Computed values

Compound, Space group, Functional, E_hull [meV per atom], Atomization energy per atom [eV per atom], Density ρ [g/cc], Formation energy per atom including spin-orbit coupling [eV per atom]
Pt(SO4)2, P21/c, r²SCAN+rVV10, 55, 4.20, 4.50, -1.019